Simulation summary

Formula	Space group	Theory	Intrinsic Seebeck coefficient at 900 K [μV K⁻¹]
CdZnSe2	Pmn2_1	HSE06 with spin–orbit coupling	-755